DFT results

With vdW-DF3-opt1, we obtain for Ti5Ru3 (space group P4/mmm) a calculated band gap of 0.00 eV.